Task: estimate the r2SCAN result for a La–Sc defect pair (LaZr–ScHf) in HfZrO4 (Pc) (an ordered alloy).
Answer: metastable (1−/0) CTL above the VBM 0.52 eV and metastable (2−/1−) CTL above the VBM 0.41 eV

Q: What does rVV10 give for Cu2Bi2O2SSe (P4mm)?
A: The average volume per atom is 18 Å³ per atom.

Q: What does r²SCAN+U shifted to the HSE06 gap give for monoclinic Ba2CuMo2F14 (C2/c)?
A: The computed excess of the optical onset over the energy gap is 0.14 eV, the direct absorption onset at α = 10 μm⁻¹ is 2.83 eV, the direct absorption coefficient at 589 nm is 0.00 per μm and the limiting efficiency of a 0.5-micrometre-thick solar cell based on the direct absorption spectrum is 7.2 %.

Task: estimate the r²SCAN+rVV10 result for NaCaAlCl6 (P312).
Answer: average electron effective mass 0.52 m_0

Q: What does r²SCAN+rVV10 give for monoclinic KTlSiTe2Se (C2/m)?
A: The Te 5s orbital occupancy per atom is 1.8, the occupied Te 5s band center relative to the valence band maximum is -10.41 eV, the Te 5p orbital occupancy per atom is 4.4, the occupied Te 5p band center relative to the valence band maximum is -1.87 eV, the Se 4p orbital occupancy per atom is 4.6 and the occupied Se 4p band center relative to the valence band maximum is -2.02 eV.

Task: estimate the r²SCAN+rVV10 result for melt-quenched amorphous 40.8La2O3–46.2SiO2–13.1Ta2O5 (mol%) (remark: a learned potential made the glass; this method failed its lab check; its conductivities tend to be low).
Answer: Allen–Feldman κ at 600 K 0.699 W/mK

Task: estimate the r2SCAN result for monoclinic TaPd2Au6 (C2/m).
Answer: ρ × λ (worst axis) 18.2 ×10⁻¹⁶ Ω m²

Task: estimate the r²SCAN+rVV10 result for triclinic Sb8Se3S9 (P-1).
Answer: heat of formation -0.3 eV atom⁻¹

Task: estimate the HSE06 result for cubic Ni2In (Fd-3m) (remark: without LO-TO splitting).
Answer: maximum zone-center phonon frequency (no LO-TO splitting) 326 cm^-1

Q: What does r²SCAN+rVV10 give for triclinic C16H26N2O7 (P1)?
A: The electron mass in a direction 2° away from the perpendicular to the b–c plane is 9.3 m_0 and the electron effective mass at 2° from the b axis is 43 m_0.

Task: estimate the r2SCAN result for tetragonal RuPdAl2 (P4/mmm).
Answer: heat of formation -0.9 eV atom⁻¹

Task: estimate the PBEsol result for monoclinic Cs3RbAu2P2 (Pm).
Answer: average electron effective mass 0.38 m_0

Q: What does r²SCAN + SOC give for hole transport in monoclinic RbV3O8 (P2_1/m) (remark: The holes are so heavy that they may hop rather than move in bands, which the calculation assumes)?
A: The thermopower at 300 K for a doping level of 1e+18 cm⁻³ is 758 μV/K, the thermopower at 300 K for a doping level of 1e+19 cm⁻³ is 560 μV/K, the thermopower at 300 K for a doping level of 1e+20 cm⁻³ is 362 μV/K and the thermopower at 300 K for a doping level of 1e+21 cm⁻³ is 169 μV/K.

Q: What does r2SCAN give for orthorhombic Sc6Fe2Bi (Immm)?
A: The ρ × λ (worst axis) is 64.8 ×10⁻¹⁶ Ω m² and the transport spin polarization P_t is 8 %.

Q: What does r²SCAN+rVV10 give for monoclinic Tl4SiS4 (Cc)?
A: The DOS effective mass m_d* of the conduction band is 1.6 m_0, the effective density of states in the conduction band at 300 K is 5e+19 cm⁻³, the energy separation between the two lowest conduction bands is 0.00 eV, the hole mass is 1.5 m_0, the m_dh* is 1.7 m_0 and the effective density of states for holes at T = 300 K is 5.6e+19 cm⁻³.

Q: What does r2SCAN give for monoclinic Zr2Cr4Zn3C3 (C2/c)?
A: The first-neighbor distance r(Cr–C) is 1.97 Å, the first-neighbor distance r(Zr–C) is 2.28 Å and the minimum Zn–Zn interatomic distance is 2.60 Å.

Task: estimate the HISS result for a Sc atom occupying a Ta lattice site (ScTa) (6-fold site) in rhombohedral Ta3C2 (R-3m) (1 in 21).
Answer: DOS near E_F (about ±0.4 eV) 0.229 states/eV per atom

Task: estimate the r²SCAN+rVV10 result for NbVS5 (P21/m).
Answer: transport spin polarization P_t 9 %

Task: estimate the r2SCAN result for Sn4O(PO4)2 (P21/c).
Answer: ratio of bulk to shear moduli (K/G) 1.08, longitudinal sound velocity v_L 3.02 km/s, shear-wave speed c_s 1.95 km/s, Debye-averaged speed of sound 2.14 km/s, Debye temp. 251 K and theoretical minimum κ_L 0.60 W/mK

Task: estimate the r2SCAN result for tetragonal Ag5(BF4)F4 (I-4).
Answer: n (E ⊥ c) 1.751 and n_c 1.737

Task: estimate the r2SCAN result for tetragonal Ca4MgIn5 (P4/mmm).
Answer: imaginary dielectric function ε_2 (interband only) at 3 eV 9.3 and imaginary dielectric function ε_2 (interband only) at 5 eV 4.1

Task: estimate the r²SCAN and HSE06 result for tetragonal LiMnAs (P4/nmm).
Answer: highest polar LO phonon frequency 409 cm^-1

Q: What does r2SCAN give for tetragonal Ba2Sr2InGa3Al4 (I4mm) (+4.5% shear strain between [110] and [001]) (remark: without LO-TO splitting)?
A: The maximum zone-center phonon frequency (no LO-TO splitting) is 267 cm^-1.

Task: estimate the r2SCAN result for the (51-1) surface of V7W2Mo2 (C2/m).
Answer: surface energy per unit area 2.8 J/m2

Task: estimate the r2SCAN result for monoclinic Ce2Th3PuP6 (C2/m).
Answer: computed E_g (with SOC) 0.00 eV

Q: What does PBEsol give for CaCu2Al (R-3m) (remark: without LO-TO splitting)?
A: The maximum zone-center phonon frequency (no LO-TO splitting) is 342 cm^-1.

Task: estimate the r2SCAN result for monoclinic Fe13Ge2 (C2/m).
Answer: magnetic moment 2.2 Bohr magnetons per atom

Task: estimate the r2SCAN result for hexagonal TiAs (P6_3/mmc) (+3% uniaxial strain along [11-20]).
Answer: dimensionless electron–phonon coupling λ_el-ph 0.207 and electronic mean free path at T = 300 K 6.002 nm

Q: What does HSE06 give for triclinic Tb6NiBr10 (P-1) (remark: 4f levels left out)?
A: The computed E_g is 0.8 eV.

Task: estimate the PBEsol result for Ni2CuAl3 (Cmmm).
Answer: DOS near E_F (about ±0.4 eV) 0.286 states/eV per atom

Q: What does r2SCAN give for monoclinic BaCaTiO4 (P2_1/m) (remark: elastically unstable)?
A: The second-order elastic constant C11 is 129 GPa, the second-order elastic constant C12 is 24.5 GPa, the second-order elastic constant C13 is 55.0 GPa, the second-order elastic constant C22 is 78.3 GPa, the second-order elastic constant C23 is 33.1 GPa and the second-order elastic constant C33 is 150 GPa.

Q: What does r2SCAN give for orthorhombic MgHfSb2O8 (Cmmm)?
A: The magnetic moment is 0.0 Bohr magnetons per atom.